First-principles data

| Compound | Space group | Method | Remark | ΔE_f [eV atom⁻¹] |
|---|---|---|---|---|
| MgVBr₆ (magnesium vanadium bromide) | R-3, #148 | GAM | doubtful: it includes the strain energy of another functional's geometry | -0.83 |
| RbIBrF | R3m, #160 | r²SCAN+rVV10 | - | -1.49 |